Hf$_3$Fe$_2$Si$_3$ (Cmcm) by r²SCAN, with faces that a learned potential relaxed and DFT didn't -> nanoparticle formation energy ΔE$_f$ at a size of 5 nm, using slab models relaxed only with a machine-learned interatomic potential -0.410 eV per atom